Task: estimate the LDA result for Mg2SSe (R3m).
Answer: volume of the conventional unit cell (hexagonal axes) 289.4 Å³ and number of formula units Z 3

Task: estimate the PBE+rVV10L result for hexagonal ZrN (P6$_{3}$/mmc).
Answer: volume of the conventional unit cell (Z = 2) 48.19 Å³

Task: estimate the PBEsol result for MgMnBi (F-43m).
Answer: cell volume V (Z = 4) 272.9 Å³ and volume per atom 22.74 Å³

Q: What does optPBE-vdW give for tetragonal AgGaSn$_{2}$ (P4/mmm)?
A: The unit cell volume is 94.92 Å³ and the number of atoms in the cell is 4.

Task: estimate the MACE-MPA-0+D3(BJ) (machine-learned potential) result for rhombohedral BiSb$_{3}$Se$_{3}$Te$_{3}$ (R3m).
Answer: volume of the unit cell (hexagonal axes) 880.6 Å³ and number of formula units Z 3

Task: estimate the HSE06 result for double perovskite Ba$_{2}$LuSbO$_{6}$.
Answer: cell volume V (40 atoms) 584.0 Å³ and volume per atom 14.60 Å³

Q: What does r²SCAN+rVV10 give for monoclinic AgCdGaTe$_{3}$ (Cm)?
A: The cell volume (12 atoms) is 380.0 Å³ and the volume per atom is 31.67 Å³.

Q: What does PBEsol give for CsI2 (C2/m)?
A: The cell volume V (12 atoms) is 623.8 Å³ and the volume per atom is 51.98 Å³.

Task: estimate the r²SCAN result for tetragonal Nb$_{2}$FeSi$_{2}$ (P4/mbm).
Answer: unit cell volume 147.3 Å³, number of formula units Z 2 and volume per atom 14.73 Å³

Task: estimate the LAK result for trigonal K$_{2}$PbSnAs$_{2}$ (P3m1).
Answer: unit cell volume 203.5 Å³, number of formula units Z 1 and volume per atom 33.91 Å³

Task: estimate the PBE result for hexagonal ZnSe.
Answer: volume of the conventional unit cell 94.10 Å³, number of atoms in the cell 4 and volume per atom 23.52 Å³

Task: estimate the rev-vdW-DF2 result for tetragonal FeTe (P4/nmm).
Answer: unit cell volume 84.52 Å³, number of formula units Z 2 and volume per atom 21.13 Å³

Task: estimate the PBEsol result for Cu2SrSnSe4 (I-42m).
Answer: cell volume V 387.3 Å³ and number of formula units Z 2

Q: What does r²SCAN+rVV10 give for orthorhombic CaYCuTe$_{2}$Se (Cmcm)?
A: The unit-cell volume (24 atoms) is 621.6 Å³ and the volume per atom is 25.90 Å³.

Q: What does LDA give for MoSi2-type AlAu$_{2}$?
A: The unit cell volume (6 atoms) is 95.66 Å³.

Task: estimate the r²SCAN+rVV10 result for Rh2S3 (Pbcn).
Answer: unit-cell volume (Z = 4) 312.2 Å³